Calculated properties

* YbBO3 in R-3c, at 600 K: r2SCAN meta-GGA phonon frequency at 50% of cumulative κ_lat (grain size 100 nm) 75 cm⁻¹, phonon frequency at 90% of cumulative κ_lat (grain size 100 nm) 215 cm⁻¹
* Ba₆TeSe₃S₂ in C2/m, monoclinic, 600 K: r²SCAN+rVV10 phonon frequency at 50% of cumulative κ_lat (grain size 100 nm) 45 cm⁻¹, phonon frequency at 90% of cumulative κ_lat (grain size 100 nm) 86 cm⁻¹
* SrCuScTe2Se in Cmcm, at 600 K: r²SCAN+rVV10 phonon frequency at 50% of cumulative κ_lat (grain size 100 nm) 48 cm⁻¹, phonon frequency at 90% of cumulative κ_lat (grain size 100 nm) 130 cm⁻¹
* SrCaAg2As2 in P-3m1, at 300 K: r2SCAN meta-GGA phonon frequency at 50% of cumulative κ_lat (grain size 100 nm) 56 cm⁻¹, phonon frequency at 90% of cumulative κ_lat (grain size 100 nm) 113 cm⁻¹
* CsSnS₃ in P1̄, triclinic, 300 K: r²SCAN+rVV10 phonon frequency at 50% of cumulative κ_lat (grain size 100 nm) 34 cm⁻¹, phonon frequency at 90% of cumulative κ_lat (grain size 100 nm) 217 cm⁻¹
* RbDyO2 in R-3m, at 600 K: r2SCAN meta-GGA phonon frequency at 50% of cumulative κ_lat (grain size 100 nm) 90 cm⁻¹, phonon frequency at 90% of cumulative κ_lat (grain size 100 nm) 179 cm⁻¹
* LiBa₂AlS₄ in P2₁/m, monoclinic, 300 K: r²SCAN+rVV10 phonon frequency at 50% of cumulative κ_lat (grain size 100 nm) 51 cm⁻¹, phonon frequency at 90% of cumulative κ_lat (grain size 100 nm) 252 cm⁻¹
* Hf₃Pd₄Bi₂Sb₂ in I4̄2m, tetragonal, 300 K: r2SCAN meta-GGA phonon frequency at 50% of cumulative κ_lat (grain size 100 nm) 45 cm⁻¹, phonon frequency at 90% of cumulative κ_lat (grain size 100 nm) 113 cm⁻¹
* Ba₂SrIrO₆ in C2/m, monoclinic, 300 K: r2SCAN meta-GGA phonon frequency at 50% of cumulative κ_lat (grain size 100 nm) 62 cm⁻¹, phonon frequency at 90% of cumulative κ_lat (grain size 100 nm) 264 cm⁻¹
* Mg₃MnSe₄ in Pmn2₁, orthorhombic, 300 K: r²SCAN+rVV10 phonon frequency at 50% of cumulative κ_lat (grain size 100 nm) 62 cm⁻¹, phonon frequency at 90% of cumulative κ_lat (grain size 100 nm) 113 cm⁻¹
* alpha-BP₃N₆, 300 K: r2SCAN meta-GGA phonon frequency at 50% of cumulative κ_lat (grain size 100 nm) 191 cm⁻¹, phonon frequency at 90% of cumulative κ_lat (grain size 100 nm) 382 cm⁻¹
* Ca₂LaNbO₆ in Pc, monoclinic, 300 K: r2SCAN meta-GGA phonon frequency at 50% of cumulative κ_lat (grain size 100 nm) 53 cm⁻¹, phonon frequency at 90% of cumulative κ_lat (grain size 100 nm) 309 cm⁻¹
* BaYTe₂F in P4/mmm, tetragonal, 300 K: r²SCAN+rVV10 phonon frequency at 50% of cumulative κ_lat (grain size 100 nm) 103 cm⁻¹, phonon frequency at 90% of cumulative κ_lat (grain size 100 nm) 182 cm⁻¹
* LaHBr₂ in P6₃/mmc, hexagonal, 300 K: r²SCAN+rVV10 phonon frequency at 50% of cumulative κ_lat (grain size 100 nm) 59 cm⁻¹, phonon frequency at 90% of cumulative κ_lat (grain size 100 nm) 131 cm⁻¹
* MgCd₂Te₃ in Cc, monoclinic, 300 K: r²SCAN+rVV10 phonon frequency at 50% of cumulative κ_lat (grain size 100 nm) 28 cm⁻¹, phonon frequency at 90% of cumulative κ_lat (grain size 100 nm) 78 cm⁻¹
* GeSe in R3̄m, rhombohedral, 600 K: r²SCAN+rVV10 phonon frequency at 50% of cumulative κ_lat (grain size 100 nm) 56 cm⁻¹, phonon frequency at 90% of cumulative κ_lat (grain size 100 nm) 107 cm⁻¹
* Mg4MnO5 in C2/m, at 600 K: r²SCAN+U phonon frequency at 50% of cumulative κ_lat (grain size 100 nm) 157 cm⁻¹, phonon frequency at 90% of cumulative κ_lat (grain size 100 nm) 418 cm⁻¹
* HgZnTe₂ in I4̄2d, tetragonal, 300 K: r²SCAN+rVV10 phonon frequency at 50% of cumulative κ_lat (grain size 100 nm) 35 cm⁻¹, phonon frequency at 90% of cumulative κ_lat (grain size 100 nm) 82 cm⁻¹
* Sr₃MnN₃ in Cmcm, orthorhombic, 300 K: r2SCAN meta-GGA phonon frequency at 50% of cumulative κ_lat (grain size 100 nm) 75 cm⁻¹, phonon frequency at 90% of cumulative κ_lat (grain size 100 nm) 221 cm⁻¹
* GeP₂Se₆ in R3, rhombohedral, 300 K: r²SCAN+rVV10 phonon frequency at 50% of cumulative κ_lat (grain size 100 nm) 40 cm⁻¹, phonon frequency at 90% of cumulative κ_lat (grain size 100 nm) 82 cm⁻¹
* Mg₂ScCr₃S₈ in R3̄m, rhombohedral, 300 K: r2SCAN meta-GGA phonon frequency at 50% of cumulative κ_lat (grain size 100 nm) 83 cm⁻¹, phonon frequency at 90% of cumulative κ_lat (grain size 100 nm) 220 cm⁻¹
* Cu₂ZnF₈ in P2₁/c, monoclinic, 300 K: r2SCAN meta-GGA phonon frequency at 50% of cumulative κ_lat (grain size 100 nm) 50 cm⁻¹, phonon frequency at 90% of cumulative κ_lat (grain size 100 nm) 170 cm⁻¹
* BaIn₂Te₂Se₂ in Cccm, orthorhombic, 300 K: r²SCAN+rVV10 phonon frequency at 50% of cumulative κ_lat (grain size 100 nm) 33 cm⁻¹, phonon frequency at 90% of cumulative κ_lat (grain size 100 nm) 89 cm⁻¹
* GaZrSbO6 in P42nm, at 300 K: r2SCAN meta-GGA phonon frequency at 50% of cumulative κ_lat (grain size 100 nm) 106 cm⁻¹, phonon frequency at 90% of cumulative κ_lat (grain size 100 nm) 256 cm⁻¹
* defect zinc-blende Si₃P₄, 300 K: r2SCAN meta-GGA phonon frequency at 50% of cumulative κ_lat (grain size 100 nm) 127 cm⁻¹, phonon frequency at 90% of cumulative κ_lat (grain size 100 nm) 227 cm⁻¹
* SrV2O6 in Pnma, at 600 K: r2SCAN meta-GGA phonon frequency at 50% of cumulative κ_lat (grain size 100 nm) 91 cm⁻¹, phonon frequency at 90% of cumulative κ_lat (grain size 100 nm) 613 cm⁻¹
* Rb₂CuV₂O₄(PO₄)₂ in P2₁/c, monoclinic, 300 K: r2SCAN meta-GGA phonon frequency at 90% of cumulative κ_lat (grain size 100 nm) 377 cm⁻¹
* CaCu₂O₄ in Pmna, orthorhombic, 600 K: r2SCAN meta-GGA phonon frequency at 50% of cumulative κ_lat (grain size 100 nm) 92 cm⁻¹, phonon frequency at 90% of cumulative κ_lat (grain size 100 nm) 281 cm⁻¹
* AlAsO₃ in R3̄, rhombohedral, 300 K: r²SCAN+rVV10 phonon frequency at 50% of cumulative κ_lat (grain size 100 nm) 102 cm⁻¹, phonon frequency at 90% of cumulative κ_lat (grain size 100 nm) 314 cm⁻¹
* Yb₂O₂(CN₂) in P3̄m1, trigonal, 300 K: r2SCAN meta-GGA phonon frequency at 50% of cumulative κ_lat (grain size 100 nm) 84 cm⁻¹, phonon frequency at 90% of cumulative κ_lat (grain size 100 nm) 172 cm⁻¹